Simulation summary

Task: estimate the r2SCAN result for ordered Hf0.25Zr0.75O2 (space group P1, triclinic).
Answer: Frohlich binding (hole) 255 meV and Frohlich binding (electron) 270 meV